DFT results

* Mg2TaO3 (magnesium tantalum oxide) [P-3m1]: rSCAN heat of formation -2.56 eV atom⁻¹
* CuAuZn5 intermetallic [Imma]: DFT (r2SCAN) heat of formation -0.10 eV atom⁻¹